Computed values

## Ge2WO5 (space group P21)
r²SCAN results
density: 7.21 g/cm³
energy above competing phases: 82 meV/atom
cohesive energy: 5.51 eV/atom

## spinel Ni3S4(110), half a layer of S termination above half a layer of Ni, half a layer of S and Ni2S2
r²SCAN results
outer atoms move out from slab middle (S): -0.14 Å

## Ce5Sn3 intermetallic (space group I4/mcm)
r²SCAN results
energy of formation: -0.75 eV per atom

## sodium cadmium fluoride (NaCdF3) (space group Pm-3m)
LDA results
remark: doubtful
hole mass (harmonic mean over directions): 0.991 m_e

## amorphous Si0.94Ca0.06O1.25N0.46
r²SCAN+rVV10 results
remark: a learned potential made the glass; the cells have voids
electronic dielectric constant: 2.62
static dielectric constant: 5.37

## Sr2Zr3O8 (space group C2/m)
GGA-PBEsol results
hole mass (harmonic mean over directions): 2.186 m_e
shear modulus (Hill average): 48.31 GPa
Young's modulus (Hill average): 127.0 GPa
highest zone-centre vibration of the computed cell: 636.6 cm⁻¹
Poisson's ratio (Hill average): 0.315
longitudinal speed of sound in a polycrystal: 6.057 km/s

## palladium arsenide (PdAs3) (space group Im-3)
r²SCAN results
volume: 20.5 Å³ per atom

## iridium palladium boride (IrPdB) (space group Fdd2), dilute solid solution of niobium
r²SCAN results
remark: it replaces Pd; with a chemical potential of -0.4 eV for the replaced atom
heat of solution from its element: -1.47 eV

## gadolinium molybdenum oxide (GdMoO5) (space group P21/c)
r²SCAN results
quadrupole coupling size (Mo): 3.84 MHz
highest NQR line (Mo): 1.07 MHz

## wolframite-type NiMoO4, under 20 GPa
r²SCAN results
volume: 9.6 Å³ per atom

## ZrPd2Cu intermetallic (space group I4/mmm)
r²SCAN results
nearest neighbours (Pd–Cu): 2.79 Å
nearest neighbours (Zr–Pd): 2.79 Å

## titanium manganese arsenide (TiMn3As4) (space group P63/mmc)
r²SCAN results
energy of formation: -0.57 eV per atom